Calculated properties

According to PBE, the gallium indium nitride Ga5InN6 (P3m1, no. 156) has a unit cell volume (Z = 1) of 149.3 Å³. At the r2SCAN level, the manganese niobium nitride MnNb2N3 (Cmcm, no. 63) shows a unit cell volume (24 atoms) of 249.6 Å³.